1. FeCo4 (C2/m): PBEsol net magnetic moment 8.95 μB/formula unit
2. Ga3PTe3 (Pc): r²SCAN+rVV10 net magnetic moment per f.u. 0.00 Bohr magnetons
3. rhombohedral nickel trifluoride (R-3c): r2SCAN total magnetic moment per formula unit 1.0 μB
4. Ti6C5 (C2/m): r2SCAN magnetic moment 0.00 μB per formula unit